Task: estimate the DFT-r2SCAN result for a (110)-oriented surface of orthorhombic Fe3O4 (iron oxide) (Imma) (terminated by half a plane of Fe over Fe2O4).
Answer: isotropic part of the surface stress tensor (positive for tension) 0.7 N/m

Task: estimate the DFT-r2SCAN result for the (001) surface of Sr3Cu2O5 (Immm) (ending in O over Sr).
Answer: isotropic part of the surface stress tensor (positive for tension) 1.8 N/m

Task: estimate the DFT-r2SCAN result for a (100)-oriented surface of orthorhombic YTa2N4 (yttrium tantalum nitride) (Cmcm) (terminated by YTa2N4 over YTa2N4).
Answer: isotropic part of the surface stress tensor (positive for tension) 1.2 N/m

Task: estimate the DFT-r2SCAN result for a (100)-oriented surface of tetragonal Fe2Pd3Au intermetallic (P4/mmm) (terminated by half a plane of Fe2Au over 3 Pd).
Answer: isotropic part of the surface stress tensor (positive for tension) 1.8 N/m

Q: What does DFT-r2SCAN give for a (100)-oriented surface of orthorhombic Yb3Pd2Ga9 intermetallic (Immm) (terminated by Yb3Pd2Ga9 over Yb3Pd2Ga9)?
A: The isotropic part of the surface stress tensor (positive for tension) is 1.9 N/m.

Task: estimate the DFT-r2SCAN result for the (100) surface of Nd2CdGe2 (P4/mbm) (ending in half a plane of Cd over Ge).
Answer: isotropic part of the surface stress tensor (positive for tension) 0.3 N/m

Q: What does DFT-r2SCAN give for a (100)-oriented surface of monoclinic Zr3Fe intermetallic (C2/m) (terminated by Zr over 2 Zr)?
A: The isotropic part of the surface stress tensor (positive for tension) is 0.9 N/m.

Q: What does DFT-r2SCAN give for a (10-10)-oriented surface of hexagonal Y5Sn3 intermetallic (P6_3/mcm) (terminated by Sn over Y)?
A: The isotropic part of the surface stress tensor (positive for tension) is 1.0 N/m.

Q: What does DFT-r2SCAN give for a (131)-oriented surface of monoclinic Sc2Se3 (scandium selenide) (C2/c) (terminated by Sc2Se3 over Sc2Se3)?
A: The isotropic part of the surface stress tensor (positive for tension) is 1.0 N/m.